GaCu₂AgSc₄ (R3̄m, no. 166), lithium-on-silver substitution, 1 out of 4; MACE-MPA-0 (machine-learned potential); energy of substitution 0.76 eV
ScSb3S6 (Cmc21); r2SCAN+rVV10; crystallographic density D_x 4.22 g/cc; decomposition energy (negative if stable) 7 meV atom⁻¹; cohesive energy E_c 3.89 eV atom⁻¹
Ba2LaTaO6 (R-3), Lu substituting for Ta, 1 in 4; GGA-PBEsol (remark: doubtful); energy of substitution 4.04 eV
Sr2RuAuN (P4/mmm); r²SCAN; compression modulus 76 GPa